K2NiCl2F2 (space group No. 12) by r2SCAN+U shifted to the HSE06 gap → static refractive index n(0) 1.60, high-frequency dielectric constant 2.56, index of refraction n for 589 nm light 1.62, birefringence Δn at long wavelengths 0.077, birefringence at 589 nm 0.086, Abbe number (ν_d) 47
ZnSiAsP (space group No. 9) by r2SCAN shifted to the HSE06 gap → static refractive index n(0) 3.12, high-frequency dielectric constant 9.70, index of refraction n for 589 nm light 3.48, birefringence Δn at long wavelengths 0.013, birefringence at 589 nm 0.042, direct-transition absorption onset at α = 1 × 10⁴ cm⁻¹ 2.78 eV
Rb4Ag2SbP (space group No. 38) by r2SCAN+rVV10 shifted to the HSE06 gap → static refractive index n(0) 2.52, high-frequency dielectric constant 6.34, index of refraction n for 589 nm light 3.06, birefringence Δn at long wavelengths 0.358, birefringence at 589 nm 0.617, direct-transition absorption onset at α = 1 × 10⁴ cm⁻¹ 2.33 eV
Cs3La2NpTe6 (space group No. 12) by r2SCAN+rVV10 shifted to the HSE06 gap → static refractive index n(0) 2.36, high-frequency dielectric constant 5.58, index of refraction n for 589 nm light 2.61, birefringence Δn at long wavelengths 0.149, birefringence at 589 nm 0.313, direct-transition absorption onset at α = 1 × 10⁴ cm⁻¹ 2.27 eV
K2HgO2 (space group No. 139) by r2SCAN shifted to the HSE06 gap → static refractive index n(0) 1.81, high-frequency dielectric constant 3.26, index of refraction n for 589 nm light 1.86, birefringence Δn at long wavelengths 0.355, birefringence at 589 nm 0.407, Abbe number (ν_d) 22
Y2AgAuSe4 (space group P-6m2) by r2SCAN+rVV10 shifted to the HSE06 gap → static refractive index n(0) 2.40, high-frequency dielectric constant 5.76, index of refraction n for 589 nm light 2.57, birefringence Δn at long wavelengths 0.280, birefringence at 589 nm 0.334, direct-transition absorption onset at α = 1 × 10⁴ cm⁻¹ 3.28 eV
Na2LiSrBr5 (space group No. 36) by r2SCAN+rVV10 shifted to the HSE06 gap → static refractive index n(0) 1.71, high-frequency dielectric constant 2.93, index of refraction n for 589 nm light 1.74, birefringence Δn at long wavelengths 0.006, birefringence at 589 nm 0.006, Abbe number (ν_d) 35
C30H30N2O16Tm2 (space group No. 2) by r2SCAN+rVV10 shifted to the HSE06 gap → static refractive index n(0) 1.72, high-frequency dielectric constant 2.96, index of refraction n for 589 nm light 1.76, birefringence Δn at long wavelengths 0.057, birefringence at 589 nm 0.065, Abbe number (ν_d) 24
Cu2MgF8 (space group No. 14) by r2SCAN shifted to the HSE06 gap → static refractive index n(0) 1.65, high-frequency dielectric constant 2.73, index of refraction n for 589 nm light 1.70, birefringence Δn at long wavelengths 0.367, birefringence at 589 nm 0.409, Abbe number (ν_d) 20
EuGa2As2O7 (space group No. 155) by r2SCAN shifted to the HSE06 gap → static refractive index n(0) 1.77, high-frequency dielectric constant 3.13, index of refraction n for 589 nm light 1.82, birefringence Δn at long wavelengths 0.051, birefringence at 589 nm 0.045, direct-transition absorption onset at α = 1 × 10⁴ cm⁻¹ 2.72 eV
K4NdEr3Se8 (space group R-3m) by r2SCAN+rVV10 shifted to the HSE06 gap → static refractive index n(0) 2.29, high-frequency dielectric constant 5.23, index of refraction n for 589 nm light 2.43, birefringence Δn at long wavelengths 0.128, birefringence at 589 nm 0.178, direct-transition absorption onset at α = 1 × 10⁴ cm⁻¹ 3.39 eV
RbRa2IO6 (space group No. 148) by r2SCAN shifted to the HSE06 gap → static refractive index n(0) 1.83, high-frequency dielectric constant 3.34, index of refraction n for 589 nm light 1.85, birefringence Δn at long wavelengths 0.006, birefringence at 589 nm 0.007, Abbe number (ν_d) 49
MoO3 (space group No. 63) by r2SCAN+rVV10 shifted to the HSE06 gap → static refractive index n(0) 2.63, high-frequency dielectric constant 6.92, index of refraction n for 589 nm light 3.37, birefringence Δn at long wavelengths 0.564, birefringence at 589 nm 1.650, direct-transition absorption onset at α = 1 × 10⁴ cm⁻¹ 2.05 eV [lab value: MoO3 (Pnma): refractive index = 2.3, electronic permittivity = 5.31]
Na4U3S8 (space group No. 166) by r2SCAN+rVV10 shifted to the HSE06 gap → static refractive index n(0) 2.31, high-frequency dielectric constant 5.34, index of refraction n for 589 nm light 2.76, birefringence Δn at long wavelengths 0.479, birefringence at 589 nm 1.020, direct-transition absorption onset at α = 1 × 10⁴ cm⁻¹ 2.40 eV
KLiIBr (space group No. 156) by r2SCAN shifted to the HSE06 gap + SOC → static refractive index n(0) 1.69, high-frequency dielectric constant 2.85, index of refraction n for 589 nm light 1.72, birefringence Δn at long wavelengths 0.016, birefringence at 589 nm 0.020, Abbe number (ν_d) 30
C14H18O2 (space group P-1) by r2SCAN+rVV10 shifted to the HSE06 gap → static refractive index n(0) 1.69, high-frequency dielectric constant 2.85, index of refraction n for 589 nm light 1.72, birefringence Δn at long wavelengths 0.174, birefringence at 589 nm 0.202, Abbe number (ν_d) 31
C15H9BrMnN3O3 (space group P-1) by r2SCAN+rVV10 shifted to the HSE06 gap → static refractive index n(0) 1.94, high-frequency dielectric constant 3.75, index of refraction n for 589 nm light 2.04, birefringence Δn at long wavelengths 0.417, birefringence at 589 nm 0.533, Abbe number (ν_d) 10
Na2Au2ThTe4 (space group C2/m) by r2SCAN shifted to the HSE06 gap + SOC → static refractive index n(0) 3.17, high-frequency dielectric constant 10.1, index of refraction n for 589 nm light 3.67, birefringence Δn at long wavelengths 0.221, birefringence at 589 nm 0.167, direct-transition absorption onset at α = 1 × 10⁴ cm⁻¹ 1.05 eV
Na3Nd2ErTe6 (space group C2/m) by r2SCAN+rVV10 shifted to the HSE06 gap → static refractive index n(0) 2.64, high-frequency dielectric constant 6.95, index of refraction n for 589 nm light 3.01, birefringence Δn at long wavelengths 0.177, birefringence at 589 nm 0.332, direct-transition absorption onset at α = 1 × 10⁴ cm⁻¹ 2.72 eV
CaAg2NpCl8 (space group No. 10) by r2SCAN+rVV10 shifted to the HSE06 gap → static refractive index n(0) 1.92, high-frequency dielectric constant 3.70, index of refraction n for 589 nm light 2.12, birefringence Δn at long wavelengths 0.094, birefringence at 589 nm 0.373, direct-transition absorption onset at α = 1 × 10⁴ cm⁻¹ 2.17 eV
La2ThPN5 (space group No. 140) by r2SCAN shifted to the HSE06 gap → static refractive index n(0) 2.68, high-frequency dielectric constant 7.20, index of refraction n for 589 nm light 2.87, birefringence Δn at long wavelengths 0.020, birefringence at 589 nm 0.016, direct-transition absorption onset at α = 1 × 10⁴ cm⁻¹ 2.42 eV
Mn9Al2Si8O24(OH)8 (space group P-1) by r2SCAN+U shifted to the HSE06 gap → static refractive index n(0) 1.68, high-frequency dielectric constant 2.82, index of refraction n for 589 nm light 1.69, birefringence Δn at long wavelengths 0.016, birefringence at 589 nm 0.018, Abbe number (ν_d) 60 [lab value: refractive index = 1.698 (akatoreite, single crystal, at 589 nm, least principal value)]
Ca2ZnMnO5 (space group No. 36) by r2SCAN+U shifted to the HSE06 gap → static refractive index n(0) 2.14, high-frequency dielectric constant 4.58, index of refraction n for 589 nm light 2.25, birefringence Δn at long wavelengths 0.175, birefringence at 589 nm 0.226, direct-transition absorption onset at α = 1 × 10⁴ cm⁻¹ 3.10 eV
Eu3P6O6N8 (space group P-3) by r2SCAN shifted to the HSE06 gap → static refractive index n(0) 1.88, high-frequency dielectric constant 3.53, index of refraction n for 589 nm light 1.91, birefringence Δn at long wavelengths 0.018, birefringence at 589 nm 0.021, Abbe number (ν_d) 41
Ba2CdUS6 (space group No. 12) by r2SCAN+rVV10 shifted to the HSE06 gap → static refractive index n(0) 2.57, high-frequency dielectric constant 6.59, index of refraction n for 589 nm light 2.92, birefringence Δn at long wavelengths 0.031, birefringence at 589 nm 0.031, direct-transition absorption onset at α = 1 × 10⁴ cm⁻¹ 2.38 eV
Li3GaAl2O6 (space group No. 12) by r2SCAN shifted to the HSE06 gap → static refractive index n(0) 1.72, high-frequency dielectric constant 2.96, index of refraction n for 589 nm light 1.73, birefringence Δn at long wavelengths 0.037, birefringence at 589 nm 0.039, Abbe number (ν_d) 76
CsNiAsF6 (space group No. 5) by r2SCAN+U shifted to the HSE06 gap → static refractive index n(0) 1.53, high-frequency dielectric constant 2.35, index of refraction n for 589 nm light 1.55, birefringence Δn at long wavelengths 0.065, birefringence at 589 nm 0.070, Abbe number (ν_d) 48
Ta2Ni3S8 (space group No. 55) by r2SCAN shifted to the HSE06 gap → static refractive index n(0) 3.52, high-frequency dielectric constant 12.4, index of refraction n for 589 nm light 3.48, birefringence Δn at long wavelengths 0.206, birefringence at 589 nm 0.748, direct-transition absorption onset at α = 1 × 10⁴ cm⁻¹ 1.25 eV
Ag2AlBO4 (space group No. 82) by r2SCAN shifted to the HSE06 gap → static refractive index n(0) 1.96, high-frequency dielectric constant 3.82, index of refraction n for 589 nm light 2.00, birefringence Δn at long wavelengths 0.009, birefringence at 589 nm 0.013, direct-transition absorption onset at α = 1 × 10⁴ cm⁻¹ 3.06 eV
C4H12CuN2O4 (space group No. 14) by r2SCAN+rVV10 shifted to the HSE06 gap → static refractive index n(0) 1.59, high-frequency dielectric constant 2.54, index of refraction n for 589 nm light 1.61, birefringence Δn at long wavelengths 0.109, birefringence at 589 nm 0.115, Abbe number (ν_d) 56
LiTl2GaF6 (space group No. 225) by r2SCAN shifted to the HSE06 gap → static refractive index n(0) 1.78, high-frequency dielectric constant 3.15, index of refraction n for 589 nm light 1.81, Abbe number (ν_d) 34, direct-transition absorption onset at α = 1 × 10⁴ cm⁻¹ 5.38 eV, theoretical absorption onset energy minus bandgap 0.03 eV
α-Mg2P2O7 by r2SCAN shifted to the HSE06 gap → static refractive index n(0) 1.60, high-frequency dielectric constant 2.56, index of refraction n for 589 nm light 1.61, birefringence Δn at long wavelengths 0.011, birefringence at 589 nm 0.011, Abbe number (ν_d) 89 [lab value: refractive index = 1.604 (monoclinic, at 589 nm, anisotropic crystal)]